Li4RhIn [P21/m] by DFT-r2SCAN -> plasma frequency 4.21 eV, rms Fermi velocity 5.16 ×10⁵ m/s, resistivity times mean free path 15.3 ×10⁻¹⁶ Ω m², lowest plasma frequency 2.87 eV, highest plasma frequency 5.20 eV, resistivity times mean free path along best axis 9.84 ×10⁻¹⁶ Ω m²
AsS [Pbcn], P on S's site, site 8d at 0.12 0.07 0.67 by DD-RSH-CAM -> transition level above valence band (+1/-1) 0.26 eV, transition level below conduction band (+1/-1) 1.01 eV
PtSeO3 [P21/m, no. 11] by r2SCAN+rVV10 shifted to the HSE06 gap -> onset of direct absorption at 1 per μm 3.55 eV, computed onset above band gap 0.25 eV, onset of direct absorption at 10 per μm 4.15 eV, direct absorption at 589 nm 0.00 per μm, efficiency of an ideal solar cell 0.5 μm thick by direct absorption 1.0 %
YNb2Ru2 [I4/mmm, no. 139] by DFT-r2SCAN -> interband ε2 (0.5 eV) 68, interband ε2 (0.75 eV) 41, interband ε2 (1 eV) 25, interband ε2 (1.25 eV) 17, interband ε2 (1.5 eV) 17, interband ε2 (2 eV) 20
Sc2ZrN3 [Immm, no. 71] by DFT-r2SCAN -> nearest neighbours (Sc–N) 2.26 Å, nearest neighbours (Zr–N) 2.26 Å
SrMg2Sb2 (10-11) [P-3m1] on AlSb (110) [F-43m] by r2SCAN+rVV10 with HSE06 band edges -> valence offset (film less substrate) 0.117 eV, conduction offset (film less substrate) -0.142 eV
BaCa2Sb2 [P-3m1, no. 164], CB electrons by HSE06 + SOC -> Seebeck coefficient at 300 K (doping 1e+18 per cm³) -524 μV/K, Seebeck coefficient at 300 K (doping 1e+19 per cm³) -328 μV/K, Seebeck coefficient at 300 K (doping 1e+20 per cm³) -146 μV/K, Seebeck coefficient at 300 K (doping 1e+21 per cm³) -37 μV/K
GaGeTe [R-3m] by r2SCAN and r2SCAN+rVV10 -> electronic permittivity 10.4, ionic permittivity 1.40, refractive index 3.23, birefringence 0.446, reflectance below the gap 0.278, electronic polarisability 15.0 Å³ per formula unit
MnSn(BO3)2 [R-3, no. 148] by r2SCAN+U -> shear modulus 73.0 GPa, Young's modulus 189 GPa, Poisson ratio 0.29, density 4.77 g/cm³, hydrostatic bulk modulus 146 GPa, universal anisotropy index 0.84; vs lab value: density 4.73 g/cm³ (tusionite)
CaRhF6 [R-3m, no. 166] by DFT-PBEsol -> volume 12 Å³/atom
Ca3Mg2Ag6 [Im-3m] by DFT-r2SCAN -> permittivity at 633 nm (ε1) -13, permittivity at 633 nm (ε2) 6.4
Co4Cu [I4/m, no. 87], cell parameters taken from Ir4Cu by DFT (LDA) -> density of states within about 0.2 eV of the Fermi level 1.319 states/eV per atom, spin polarisation near the Fermi level -73.58 %, largest spin moment on one atom 1.762 μB